C4H8Br4STe in P-1 by r²SCAN+rVV10 -> energy above hull 19 meV/atom, cohesive energy 3.63 eV/atom, density 3.09 g/cm³, formation energy with spin-orbit coupling -0.233 eV/atom
CaCrO(AsO4) in No. 15 by r²SCAN+U -> energy above hull 45 meV/atom, density 4.31 g/cm³
Ba3Ta2S8 in No. 166 by r²SCAN+rVV10 -> energy above hull 29 meV/atom, cohesive energy 5.50 eV/atom, density 4.73 g/cm³, formation energy with spin-orbit coupling -1.804 eV/atom
C12H14ClNO2S in No. 2 by r²SCAN+rVV10 -> energy above hull 219 meV/atom, cohesive energy 4.71 eV/atom, density 1.46 g/cm³
double perovskite Mn2FeSbO6 by r²SCAN+U -> energy above hull 40 meV/atom, density 5.88 g/cm³, formation energy with spin-orbit coupling -1.825 eV/atom; vs measured: Mn2FeSbO6 (ilmenite type, R-3): density = 5.63 g/cm³
Rb2CuMnS4 in No. 70 by r²SCAN+rVV10 -> energy above hull 37 meV/atom, cohesive energy 3.64 eV/atom, density 3.41 g/cm³
Sr8Ga7 in No. 198 by r2SCAN meta-GGA -> energy above hull 0.0 meV/atom, cohesive energy 2.76 eV/atom, density 4.10 g/cm³
CsCuSc2S4 in No. 63 by r2SCAN meta-GGA -> energy above hull 66 meV/atom, cohesive energy 4.76 eV/atom, density 3.94 g/cm³